Computed values

According to r²SCAN, Hf3Co3Ni3In2Ga (No. 44) has a cell volume of 355.7 Å³ and a number of formula units Z of 2.
At the HSE06 level, TiZrCrMo3 (No. 160) shows a cell volume (hexagonal axes) of 296.4 Å³, a number of atoms in the cell of 18 and a volume per atom of 16.47 Å³.
At the r²SCAN level, Al2Si2SO5 (No. 8) shows a cell volume V of 235.1 Å³ and a number of formula units Z of 2.
According to r²SCAN, YNb2Si2 (No. 127) has a volume of the conventional unit cell (10 atoms) of 176.7 Å³.